rhombohedral MgNi3 (space group R-3m) was studied in r2SCAN, where its states at the Fermi level equals 0.76 per eV per atom. tetragonal Zr2Pt2In (space group P4/mbm) was studied in r2SCAN, where its states at the Fermi level equals 0.44 per eV per atom. Within r2SCAN, cubic MgRhPdSn (space group F-43m) is found to have a states at the Fermi level of 0.55 per eV per atom. Within r2SCAN, orthorhombic VFe2Ni5 (space group Fmm2) is found to have a states at the Fermi level of 0.76 per eV per atom. MnCoRhGe (space group F-43m) was studied in r2SCAN, where its states at the Fermi level equals 0.27 per eV per atom. tetragonal Mg3Ag12In (space group P4/mmm) was studied in r2SCAN, where its states at the Fermi level equals 0.27 per eV per atom. orthorhombic TmCoGe (space group Pnma) was studied in r2SCAN, where its states at the Fermi level equals 0.38 per eV per atom. orthorhombic V5WCr6 (space group Cmmm) was studied in r2SCAN, where its states at the Fermi level equals 0.84 per eV per atom. hexagonal Nb2IrGa3 (space group P6_3/mmc) was studied in r2SCAN, where its states at the Fermi level equals 0.40 per eV per atom. Ti4Ru3Cu (space group Pmmm) was studied in r2SCAN, where its states at the Fermi level equals 0.62 per eV per atom. Pd2GaBi (space group Pmmn) was studied in r2SCAN, where its states at the Fermi level equals 0.38 per eV per atom. orthorhombic HfCoNiCu (space group Pmmm) was studied in r2SCAN, where its states at the Fermi level equals 0.15 per eV per atom. Within r2SCAN, Rb3CaAs2O6 (space group P-3m1) is found to have a states at the Fermi level of 0.38 per eV per atom. monoclinic MnPd6Pt2 (space group C2/m) was studied in r2SCAN, where its states at the Fermi level equals 1.39 per eV per atom. hexagonal LaYPd4Al2 (space group P-6m2) was studied in r2SCAN, where its states at the Fermi level equals 0.46 per eV per atom. Within r2SCAN, hexagonal BaZnGe (space group P-6m2) is found to have a states at the Fermi level of 0.24 per eV per atom. Within r2SCAN, orthorhombic Ti5Te (space group Cmmm) is found to have a states at the Fermi level of 0.75 per eV per atom. orthorhombic Np2Rh3Pt3 (space group Pmmm) was studied in r2SCAN, where its states at the Fermi level equals 1.02 per eV per atom. Within r2SCAN, orthorhombic TiVB4 (space group Immm) is found to have a states at the Fermi level of 0.29 per eV per atom. cubic copper(II) sulphide (CuS) (space group F-43m) was studied in r2SCAN, where its states at the Fermi level equals 0.82 per eV per atom. Cu5Ge2S7 (space group C2) was studied in r2SCAN, where its states at the Fermi level equals 0.40 per eV per atom. monoclinic TiPd3In (space group C2/m) was studied in r2SCAN, where its states at the Fermi level equals 0.37 per eV per atom. Within r2SCAN, orthorhombic Y5Rh2Pt2 (space group Cmce) is found to have a states at the Fermi level of 0.51 per eV per atom. Within r2SCAN, cubic LaYIn4 (space group F-43m) is found to have a states at the Fermi level of 0.44 per eV per atom.